Simulation summary

formula, method, remark, static k value
In₀.₃₅Sn₀.₃₅Mg₀.₃O₁.₅₃ glass, r2SCAN, a learned potential made the glass, 13.481
amorphous Sn69Al31 oxide, r2SCAN, a learned potential made the glass, 13.712
"silicon-nitrogen glass (72 at.% Si and 28 at.% N, mass density 2.273 g cm⁻³)", r2SCAN, a learned potential made the glass, 12.9
Si₀.₅₈Ba₀.₂₆Zr₀.₁₆O₁.₇₄ glass, r2SCAN, a learned potential made the glass, 9.663
Sn₀.₄₂Ga₀.₃₈Zn₀.₂O₁.₆₁ glass, r2SCAN, a learned potential made the glass, 13.576
Al₀.₄₁Zn₀.₃₉B₀.₂O₁.₃₁ glass, r2SCAN, a learned potential made the glass, 8.91
Hf₀.₅₉Bi₀.₁₄Ba₀.₀₆Te₀.₂₁O₁.₈₇ glass, r2SCAN, a learned potential made the glass, 16.761
zinc indium oxide glass (In/(Zn+In) = 0.43), r2SCAN, a learned potential made the glass, 15.353